{"compound": "Rh3SnB", "space_group": "#140", "method": "r2SCAN", "energy above the convex hull [meV per atom]": 0.0, "cohesive energy per atom [eV per atom]": 5.60, "density of states at the Fermi level [per eV per atom]": 0.27, "bare Sommerfeld coefficient [mJ/(mol K²)]": 3.20, "crystallographic density Dx [g/cm^3]": 10.45, "ΔEf with SOC [eV per atom]": -0.444}
{"compound": "MgGa4", "space_group": "#139", "method": "r2SCAN", "energy above the convex hull [meV per atom]": 94, "cohesive energy per atom [eV per atom]": 2.62, "density of states at the Fermi level [per eV per atom]": 0.31, "bare Sommerfeld coefficient [mJ/(mol K²)]": 3.70, "crystallographic density Dx [g/cm^3]": 5.27}
{"compound": "La2Pt3In5", "space_group": "#36", "method": "r2SCAN", "energy above the convex hull [meV per atom]": 0.0, "cohesive energy per atom [eV per atom]": 4.58, "density of states at the Fermi level [per eV per atom]": 0.56, "bare Sommerfeld coefficient [mJ/(mol K²)]": 13.1, "crystallographic density Dx [g/cm^3]": 10.45, "ΔEf with SOC [eV per atom]": -0.878}
{"compound": "Sc2TiPd9", "space_group": "#123", "method": "r2SCAN", "energy above the convex hull [meV per atom]": 0.0, "cohesive energy per atom [eV per atom]": 4.94, "density of states at the Fermi level [per eV per atom]": 0.48, "bare Sommerfeld coefficient [mJ/(mol K²)]": 13.6, "crystallographic density Dx [g/cm^3]": 9.87}